Calculated properties

We ran r2SCAN meta-GGA on Mg2Pt3Ge in R-3m, rhombohedral and found that its product of resistivity and electron mean free path along the least favourable axis is 33.9 ×10⁻¹⁶ Ω m². When Mg6ZrO8 in Fm-3m, cubic is calculated with r2SCAN meta-GGA, the computed electronic band gap is 5.3 eV. We ran r2SCAN with HSE06 band edges on interstitial H in CsNO2 in P3121 and found that its ZPL position for electron capture by a center of charge +1 is 2.20 eV, its relaxation energy for electron capture in charge state +1 is 1.27 eV and its classical electron capture barrier ΔEb (initial charge +1) is 0.17 eV. When CuGeAsS in Pca21 is calculated with r2SCAN+rVV10, the computed electronic band gap is 0.4 eV. When Mg3Sn2O7 in Cmc21 is calculated with r2SCAN meta-GGA, the E above hull is 70 meV/atom, the atomization energy per atom is 4.99 eV atom⁻¹, the ρ is 5.30 g cm⁻³ and the E_form (SOC) is -2.356 eV atom⁻¹. When melt-quenched amorphous Zr0.55Si0.36Ta0.09O2.045 is calculated with r2SCAN+rVV10 (remark: a learned potential made the glass), the Cahill–Pohl κ_min at room temperature is 0.97 W/m·K, the Cahill-Pohl lower limit to the thermal conductivity at high T is 1.1 W/m·K, the longitudinal sound velocity is 5.30 km s⁻¹ and the shear wave velocity is 2.85 km s⁻¹. When CsRb3TeHI in Imm2, orthorhombic (sheared by +3% between the [100] and [010] axes) is calculated with r2SCAN meta-GGA (remark: without LO-TO splitting), the highest Γ-point phonon frequency is 712 cm⁻¹. When an orthorhombic LaYO3 (110)/cubic AlP (110) stack is calculated with r2SCAN+rVV10, the work per unit area to separate the interface into two free surfaces is 1.23 J m-2, the shortest distance across the interface is 1.75 Å and the interface dipole potential step ΔV is -2.04 eV. When SiO2 (110) (I-42d) with an orthorhombic Si2CN4 (100) overlayer is calculated with r2SCAN+rVV10 with HSE06 band edges, the valence band offset ΔEv (positive if lower in SiO2) is 2.17 eV and the conduction band offset ΔEc (positive if lower in SiO2) is 0.11 eV. We ran r2SCAN meta-GGA on Ag8InGa4 in C2/m, monoclinic and found that its Ag 4d electron count per atom (filled states) is 9.8, its silver 4d band centre (filled states only, Fermi level at zero) is -5.26 eV, its In 5s electron count per atom (filled states) is 1.2, its indium 5s band centre (filled states only, Fermi level at zero) is -5.94 eV, its In 5p electron count per atom (filled states) is 2.3 and its indium 5p band centre (filled states only, Fermi level at zero) is -3.91 eV. When SrCd2 in Imma, orthorhombic is calculated with r2SCAN meta-GGA, the real part of the dielectric function at 633 nm is -11 and the imaginary permittivity ε″ at 633 nm is 15. We ran r2SCAN meta-GGA on Rb2NaIrH6 in Fm-3m, cubic and found that its mean net atomic charge of Rb from Bader analysis is 0.78 e, its mean net atomic charge of Na from Bader analysis is 0.86 e, its mean net atomic charge of Ir from Bader analysis is 0.18 e and its mean net atomic charge of H from Bader analysis is -0.43 e. We ran r2SCAN+rVV10 shifted to the HSE06 gap on C6H18Cl2N6Pt in P21/c, monoclinic and found that its direct absorption edge (α = 1 μm⁻¹) is 4.34 eV, its computed E_onset − Eg is 0.06 eV, its direct absorption edge (α = 10 μm⁻¹) is 5.87 eV, its direct optical absorption coefficient α at λ = 589 nm is 0.00 per μm and its ideal solar cell efficiency for a 0.5 μm thick absorber with direct absorption only is 0.0 %. We ran r2SCAN meta-GGA on Cu6ZnGa2 in C2/m, monoclinic and found that its real part of the dielectric function at 633 nm is -11 and its imaginary permittivity ε″ at 633 nm is 11. When Mg4IrPd2 in R-3m is calculated with r2SCAN meta-GGA, the E_form is -0.5 eV atom⁻¹. We ran r2SCAN+U on CaV2O4 in Fddd, orthorhombic and found that its single-crystal elastic constant C11 is 116 GPa, its single-crystal elastic constant C12 is 145 GPa, its single-crystal elastic constant C13 is 134 GPa, its single-crystal elastic constant C22 is 202 GPa, its single-crystal elastic constant C23 is 152 GPa and its single-crystal elastic constant C33 is 236 GPa. When C9H6O in P212121, orthorhombic is calculated with HSE06 hybrid DFT, the computed min. direct gap is 3.42 eV and the computed SOC-corrected band gap is 3.27 eV. When TmNi4Au in F-43m, cubic is calculated with r2SCAN meta-GGA, the mean net atomic charge of Tm from Bader analysis is 1.63 e, the mean net atomic charge of Ni from Bader analysis is -0.23 e and the mean net atomic charge of Au from Bader analysis is -0.71 e. We ran r2SCAN meta-GGA on In2AlN2 in P21, monoclinic (spin-unpolarized) and found that its atomic volume is 16 Å³ per atom. We ran r2SCAN meta-GGA on ordered Sr0.5Ca0.5CuAs in P-3m1, trigonal and found that its stiffness matrix element C44 is 39.29 GPa, its Voigt-Reuss-Hill Poisson ratio ν_VRH is 0.213, its longitudinal sound speed in the polycrystalline material is 4.963 km s⁻¹, its isotropic aggregate VS is 2.996 km s⁻¹ and its elastic Debye temperature θD is 357.3 K. When Cmc21 ZrGeTe4(010) on Pnma SrTa2O6(001) is calculated with r2SCAN+rVV10 with HSE06 band edges, the valence band offset ΔEv (positive if lower in SrTa2O6) is 2.78 eV and the conduction band offset ΔEc (positive if lower in SrTa2O6) is -1.39 eV. When Al2SnO4 in Ama2 is calculated with r2SCAN meta-GGA, the constant-volume specific heat capacity at 298 K is 0.517 kJ/(kg K). We ran r2SCAN meta-GGA on Ca2AgAu in Pmc21 and found that its L* is 82, its a* (CIELAB colour) is 1, its CIELAB b* is 2 and its chroma C* is 2. We ran r2SCAN+rVV10 with HSE06 band edges on an erbium dopant on a cadmium site in Ag2CdGeTeSe3 in Cm, monoclinic (in the growth limit that most favours this defect) and found that its E_f(q = +1, EF = E_VBM) is 0.97 eV, its E_f(q = 0, EF = E_VBM) is 1.66 eV and its E_f(q = -1, EF = E_VBM) is 2.91 eV. When CdPt3O6 in Cmmm, orthorhombic is calculated with r2SCAN meta-GGA, the constant-volume specific heat capacity at 298 K is 0.231 kJ/(kg K). We ran r2SCAN+U on AgFe(SeO3)2 in Pna21, orthorhombic and found that its K0 is 55 GPa. When BaYCuCoO5 in P4mm, tetragonal is calculated with r2SCAN+U, the dE_g/dP is 1.8 meV/GPa, the computed band gap volume deformation potential is -0.20 eV, the relative change in magnetic moment per unit volumetric strain, (dM/M)/(dV/V) is 0.18 and the bulk modulus under hydrostatic loading is 111 GPa. We ran GGA-PBEsol on Mg2LaSmCu4 in P-6m2 and found that its net spin moment is 0.8 μB per atom. When electrons in In2Sn3S7 in P21/m is calculated with HSE06+SOC, the Seebeck coefficient at 600 K and a carrier concentration of 1e+18 cm⁻³ is -622 uV/K, the Seebeck coefficient at 600 K and a carrier concentration of 1e+19 cm⁻³ is -425 uV/K, the Seebeck coefficient at 600 K and a carrier concentration of 1e+20 cm⁻³ is -235 uV/K and the Seebeck coefficient at 600 K and a carrier concentration of 1e+21 cm⁻³ is -77 uV/K. We ran r2SCAN+rVV10 on RbGe2Br5 in Cmcm, orthorhombic and found that its E above hull is 29 meV/atom, its atomization energy per atom is 2.98 eV atom⁻¹ and its ρ is 4.19 g cm⁻³. When NaBaAgHfSe4 in I-4 is calculated with GGA-PBEsol, the atomic volume is 28 Å³ per atom. We ran r2SCAN meta-GGA on Rb2Mn3O4 in C2/c, monoclinic and found that its θCW is -961 K.